Simulation summary

compound	symmetry	theory	result
Au2BiGe	R3m	r2SCAN meta-GGA	interband imaginary permittivity ε″ at 3 eV 11; interband imaginary permittivity ε″ at 5 eV 4.5
AlCrNa2O4	P2/m	r2SCAN+U	aluminum electric field gradient (V_zz) 0.79 ×10²¹ V/m²; Al quadrupolar asymmetry parameter η_Q 0.06; Al quadrupolar coupling magnitude 2.79 MHz; highest nuclear quadrupole resonance frequency of aluminum 0.837 MHz; chromium electric field gradient (V_zz) 1.14 ×10²¹ V/m²; Cr quadrupolar asymmetry parameter η_Q 0.82